First-principles data

compound & symmetry & functional & result \\
\hline
C10H22O2 & P21/c, no. 14 & r²SCAN+rVV10 & electric field gradient (EFG) V_zz at oxygen nuclei -16.7 ×10²¹ V/m²; asymmetry parameter of the electric field gradient at O 0.84; absolute value of the nuclear quadrupole coupling constant of oxygen 10.3 MHz; position of the highest-frequency peak in the oxygen NQR spectrum 2.81 MHz \\
La4GeP2 & Cmcm, no. 63 & r²SCAN+rVV10 & electric field gradient (EFG) V_zz at germanium nuclei -6.77 ×10²¹ V/m²; asymmetry parameter of the electric field gradient at Ge 0.58; absolute value of the nuclear quadrupole coupling constant of germanium 32.1 MHz; position of the highest-frequency peak in the germanium NQR spectrum 5.20 MHz; electric field gradient (EFG) V_zz at phosphorus nuclei 0.24 ×10²¹ V/m²; asymmetry parameter of the electric field gradient at P 0.55 \\
Zn4InAs3 & R-3m, no. 166 & r²SCAN & electric field gradient (EFG) V_zz at indium nuclei -1.34 ×10²¹ V/m²; asymmetry parameter of the electric field gradient at In 0.00; absolute value of the nuclear quadrupole coupling constant of indium 25.0 MHz; position of the highest-frequency peak in the indium NQR spectrum 4.17 MHz \\
Sr3Pd2Sn9 & Immm & r²SCAN & electric field gradient (EFG) V_zz at palladium nuclei 0.82 ×10²¹ V/m²; asymmetry parameter of the electric field gradient at Pd 0.13; absolute value of the nuclear quadrupole coupling constant of palladium 13.1 MHz; position of the highest-frequency peak in the palladium NQR spectrum 3.92 MHz \\